Computed values

r2SCAN predicts that the Ti-Fe-Cu-Ga compound TiFeCuGa in F-43m, #216 has an elastic constant (C11) of 195 GPa, an elastic constant (C12) of 124 GPa and an elastic constant (C44) of 106 GPa. r2SCAN predicts that YPd2Ga3 in P6/mmm has an elastic constant (C11) of 194 GPa, an elastic constant (C12) of 77.6 GPa, an elastic constant (C13) of 83.5 GPa, an elastic constant (C33) of 248 GPa and an elastic constant (C44) of 59.5 GPa. r2SCAN predicts that the Sc-Hf-Co compound ScHf<sub>2</sub>Co<sub>3</sub> in P4/mmm, #123 has an elastic constant (C11) of 254 GPa, an elastic constant (C12) of 81.9 GPa, an elastic constant (C13) of 76.5 GPa, an elastic constant (C33) of 246 GPa, an elastic constant (C44) of 76.8 GPa and an elastic constant (C66) of 79.6 GPa. r²SCAN+rVV10 gives IrInH6 in C2 (remark: elastically unstable) an elastic constant (C46) of -0.1 GPa. r²SCAN+rVV10 gives Sc<sub>4</sub>Bi<sub>2</sub>AsTe in P2/m, #10 an elastic constant (C44) of 58.9 GPa, an elastic constant (C55) of 57.8 GPa, an elastic constant (C66) of 44.7 GPa, an elastic constant (C15) of -18.0 GPa, an elastic constant (C25) of 17.9 GPa and an elastic constant (C35) of -0.4 GPa. r2SCAN predicts that tantalum oxide (Ta<sub>2</sub>O<sub>5</sub>) in Cmcm, #63 has an elastic constant (C44) of 25.7 GPa, an elastic constant (C55) of 13.5 GPa and an elastic constant (C66) of 58.9 GPa. r²SCAN+rVV10 gives Se in C222<sub>1</sub>, #20 an elastic constant (C44) of 13.6 GPa, an elastic constant (C55) of 3.1 GPa and an elastic constant (C66) of 4.1 GPa. r2SCAN predicts that TbWO<sub>4</sub>Br in P-1, #2 has an elastic constant (C11) of 84.1 GPa, an elastic constant (C12) of 8.8 GPa, an elastic constant (C13) of 35.5 GPa, an elastic constant (C22) of 123 GPa, an elastic constant (C23) of 19.5 GPa and an elastic constant (C33) of 116 GPa. r²SCAN+rVV10 predicts that mercury cadmium sulfide (Hg<sub>2</sub>CdS<sub>3</sub>) in Cmc2<sub>1</sub>, #36 has an elastic constant (C11) of 81.5 GPa, an elastic constant (C12) of 55.1 GPa, an elastic constant (C13) of 47.6 GPa, an elastic constant (C22) of 81.5 GPa, an elastic constant (C23) of 47.9 GPa and an elastic constant (C33) of 93.4 GPa. r2SCAN gives BaAl2Sb2O7 in R32 an elastic constant (C11) of 124 GPa, an elastic constant (C12) of 56.5 GPa, an elastic constant (C13) of 31.6 GPa, an elastic constant (C33) of 83.1 GPa, an elastic constant (C44) of 15.1 GPa and an elastic constant (C14) of 2.1 GPa. r²SCAN+rVV10 predicts that Ta<sub>2</sub>SiTe<sub>4</sub> in P2<sub>1</sub>/c, #14 has an elastic constant (C46) of 2.4 GPa. r2SCAN gives strontium gold germanide (SrAuGe<sub>3</sub>) in I4mm, #107 an elastic constant (C11) of 102 GPa, an elastic constant (C12) of 63.6 GPa, an elastic constant (C13) of 53.7 GPa, an elastic constant (C33) of 112 GPa, an elastic constant (C44) of 37.2 GPa and an elastic constant (C66) of 25.9 GPa. r2SCAN gives the Mg-Ag-In compound Mg<sub>4</sub>AgIn<sub>2</sub> in Cmmm, #65 an elastic constant (C11) of 62.0 GPa, an elastic constant (C12) of 44.3 GPa, an elastic constant (C13) of 28.1 GPa, an elastic constant (C22) of 90.3 GPa, an elastic constant (C23) of 25.9 GPa and an elastic constant (C33) of 75.6 GPa. r2SCAN gives the Sc-Rh-Cu compound Sc<sub>5</sub>Rh<sub>6</sub>Cu in Immm, #71 an elastic constant (C44) of 63.8 GPa, an elastic constant (C55) of 57.9 GPa and an elastic constant (C66) of 62.9 GPa. r2SCAN gives Ca<sub>2</sub>P<sub>2</sub>S<sub>6</sub> in P2<sub>1</sub>/c, #14 an elastic constant (C44) of 26.6 GPa, an elastic constant (C55) of 22.5 GPa, an elastic constant (C66) of 22.2 GPa, an elastic constant (C15) of 0.0 GPa, an elastic constant (C25) of -1.5 GPa and an elastic constant (C35) of 0.7 GPa. r2SCAN predicts that aluminum tin sulfide (Al<sub>2</sub>Sn<sub>2</sub>S<sub>5</sub>) in Pna2<sub>1</sub>, #33 has an elastic constant (C11) of 57.8 GPa, an elastic constant (C12) of 7.5 GPa, an elastic constant (C13) of 14.8 GPa, an elastic constant (C22) of 48.9 GPa, an elastic constant (C23) of 18.4 GPa and an elastic constant (C33) of 50.6 GPa. r²SCAN+U predicts that manganese indium gallium oxide (MnIn<sub>2</sub>GaO<sub>6</sub>) in P1, #1 has an elastic constant (C24) of 14.4 GPa, an elastic constant (C25) of -3.4 GPa, an elastic constant (C26) of 5.0 GPa, an elastic constant (C34) of 2.8 GPa, an elastic constant (C35) of -14.4 GPa and an elastic constant (C36) of 2.6 GPa. r²SCAN+rVV10 predicts that AuInZrTe3 in P21/m has an elastic constant (C46) of -0.5 GPa. r2SCAN predicts that L10 VPt has an elastic constant (C11) of 482 GPa, an elastic constant (C12) of 28.9 GPa, an elastic constant (C13) of 143 GPa, an elastic constant (C33) of 413 GPa, an elastic constant (C44) of 161 GPa and an elastic constant (C66) of 65.4 GPa. r²SCAN+rVV10 predicts that Ba<sub>2</sub>C<sub>2</sub>I in P-1, #2 has an elastic constant (C24) of -2.2 GPa, an elastic constant (C25) of 2.4 GPa, an elastic constant (C26) of 1.2 GPa, an elastic constant (C34) of 0.4 GPa, an elastic constant (C35) of 0.8 GPa and an elastic constant (C36) of 0.8 GPa. r²SCAN and HSE06 gives La3FeInS7 in P63 an elastic constant (C11) of 94.4 GPa, an elastic constant (C12) of 37.8 GPa, an elastic constant (C13) of 41.9 GPa, an elastic constant (C33) of 71.1 GPa and an elastic constant (C44) of 27.7 GPa. r2SCAN predicts that the Co-Ni-Pd compound Co<sub>4</sub>Ni<sub>3</sub>Pd in C2/m, #12 has an elastic constant (C44) of 81.1 GPa, an elastic constant (C55) of 68.2 GPa, an elastic constant (C66) of 75.6 GPa, an elastic constant (C15) of 9.7 GPa, an elastic constant (C25) of -45.3 GPa and an elastic constant (C35) of 35.3 GPa. r²SCAN+rVV10 predicts that C<sub>4</sub>H<sub>14</sub>Al<sub>2</sub>N<sub>2</sub>O<sub>10</sub>P<sub>2</sub> in P2<sub>1</sub>/c, #14 has an elastic constant (C46) of -6.6 GPa. r2SCAN predicts that CaAsP<sub>2</sub> in P-1, #2 has an elastic constant (C44) of 31.1 GPa, an elastic constant (C55) of 36.5 GPa, an elastic constant (C66) of 38.4 GPa, an elastic constant (C14) of 4.1 GPa, an elastic constant (C15) of -4.4 GPa and an elastic constant (C16) of -10.3 GPa. r2SCAN gives CsTm(SeO<sub>3</sub>)Cl<sub>2</sub> in P2<sub>1</sub>/c, #14 an elastic constant (C11) of 101 GPa, an elastic constant (C12) of 21.7 GPa, an elastic constant (C13) of 10.2 GPa, an elastic constant (C22) of 99.1 GPa, an elastic constant (C23) of 5.8 GPa and an elastic constant (C33) of 28.5 GPa. r2SCAN predicts that calcium lutetium ruthenium oxide (Ca<sub>2</sub>LuRuO<sub>6</sub>) in P2<sub>1</sub>/c, #14 has an elastic constant (C44) of 83.6 GPa, an elastic constant (C55) of 66.8 GPa, an elastic constant (C66) of 102 GPa, an elastic constant (C15) of -1.7 GPa, an elastic constant (C25) of 8.5 GPa and an elastic constant (C35) of -8.4 GPa. r²SCAN+rVV10 predicts that cesium lanthanum silver sulfide (CsLa<sub>2</sub>AgS<sub>4</sub>) in Cmcm, #63 has an elastic constant (C44) of 18.7 GPa, an elastic constant (C55) of 24.5 GPa and an elastic constant (C66) of 34.6 GPa. r2SCAN predicts that titanite-type NaTiO(PO<sub>4</sub>) has an elastic constant (C46) of 13.0 GPa. r²SCAN+rVV10 gives magnesium cadmium zinc selenide (Mg<sub>2</sub>CdZn<sub>2</sub>Se<sub>5</sub>) in Imm2, #44 an elastic constant (C44) of 29.0 GPa, an elastic constant (C55) of 28.4 GPa and an elastic constant (C66) of 11.3 GPa. r2SCAN predicts that palladium indium telluride (Pd<sub>8</sub>InTe<sub>2</sub>) in C2/m, #12 has an elastic constant (C44) of 47.9 GPa, an elastic constant (C55) of 21.0 GPa, an elastic constant (C66) of 40.1 GPa, an elastic constant (C15) of -2.9 GPa, an elastic constant (C25) of 2.4 GPa and an elastic constant (C35) of 15.3 GPa. r2SCAN predicts that Ti2PdZn8 in C2/m has an elastic constant (C46) of 2.6 GPa. r2SCAN gives Sc<sub>3</sub>PdGaAl<sub>2</sub>Ge<sub>2</sub> in Amm2, #38 an elastic constant (C44) of 43.1 GPa, an elastic constant (C55) of 85.9 GPa and an elastic constant (C66) of 88.6 GPa.